First-principles data

According to r²SCAN, LiMgIr in Pnma has a magnetic moment per formula unit of 0.00 μB.
According to r2SCAN+U, MnCoTeO$_6$ in P4$_2$nm, No. 102 has a total magnetization of 6.00 μB per formula unit.
At the r2SCAN+rVV10 level, GaCu$_3$O$_6$ in C2/m, No. 12 shows a total spin moment of 0.00 μB/formula unit.
At the AM05+SOC level, GaCo$_5$As in P4/mmm, No. 123 (remark: another spin order may be lower) shows a total magnetization of 3.97 μB per formula unit.